{"compound": "orthorhombic scandium zirconium nitride (ScZr2N3)", "space_group": "Immm, No. 71", "method": "r2SCAN meta-GGA", "ΔSC [meV]": 0.53, "superconducting gap spread [%]": 54, "London penetration length [nm]": 35, "coherence length [nm]": 240, "γ (with electron-phonon mass enhancement) [mJ/(K² mol of formula units)]": 5.4, "total DOS at the Fermi level (both spins) [per eV per atom]": 0.25}
{"compound": "orthorhombic tungsten oxide (WO3)", "space_group": "Pnma, No. 62", "system": "hole transport", "method": "r2SCAN + spin-orbit coupling", "remark": "The undoped crystal's own electrons and holes change the coefficient by 10 μV/K or more up to 10¹⁹ per cm³ at 900 K, and the second set's often at heavier doping and lower temperature too. Those values hang on the gap, and on giving electrons and holes the same relaxation time. r2SCAN usually makes a gap too narrow. HSE06 gives these bands a gap of 1.95 eV", "S (600 K, doping 1e+18 cm⁻³) [μV/K]": 865, "S (600 K, doping 1e+19 cm⁻³) [μV/K]": 667, "S (600 K, doping 1e+20 cm⁻³) [μV/K]": 469, "S (600 K, doping 1e+21 cm⁻³) [μV/K]": 273}
{"compound": "tetragonal potassium palladium fluoride (K2PdF5)", "space_group": "P4/mmm, No. 123", "method": "r2SCAN meta-GGA", "in-plane (ab) hole effective mass [mₑ]": 27, "c-axis hole mass mh,c [mₑ]": 0.16}
{"compound": "tetragonal barium copper oxide (BaCu2O4)", "space_group": "I41/a, No. 88", "method": "r2SCAN meta-GGA", "calculated smallest direct band-gap energy Eg,dir [eV]": 1.03}
{"compound": "orthorhombic ordered Mg0.5Cd0.5S0.5Te0.5", "space_group": "Pmm2, No. 25", "method": "HSE06 hybrid DFT", "calculated Eg (direct) [eV]": 1.928}
{"compound": "In17.1Zn16.7Hf7.9O58.2 glass", "method": "r2SCAN+rVV10", "remark": "a learned potential made the glass; this method failed its lab check; its conductivities tend to be low", "harmonic (Allen-Feldman) thermal conductivity at 100 K [W/m·K]": 0.449, "harmonic (Allen-Feldman) thermal conductivity at 150 K [W/m·K]": 0.590, "harmonic (Allen-Feldman) thermal conductivity at 200 K [W/m·K]": 0.688, "harmonic (Allen-Feldman) thermal conductivity at 250 K [W/m·K]": 0.754, "harmonic (Allen-Feldman) thermal conductivity at 400 K [W/m·K]": 0.856, "harmonic (Allen-Feldman) thermal conductivity at 500 K [W/m·K]": 0.885}
{"compound": "Rb3ThF7", "space_group": "Cm", "method": "r2SCAN meta-GGA", "electron effective mass m* along a direction tilted 13° from the reciprocal axis a* [mₑ]": 0.72, "effective electron mass m*e (⊥ to that direction) [mₑ]": 0.64}
{"compound": "monoclinic K2O5Rb2Sb2", "space_group": "Cm, No. 8", "method": "r2SCAN meta-GGA", "electron occupation of the 4p subshell per rubidium atom": 6.0, "Rb 4p-band center vs. VBM (occupied states) [eV]": -9.88, "electron occupation of the 3p subshell per potassium atom": 6.0, "K 3p-band center vs. VBM (occupied states) [eV]": -12.54, "electron occupation of the 5s subshell per antimony atom": 1.3, "Sb 5s-band center vs. VBM (occupied states) [eV]": -6.21}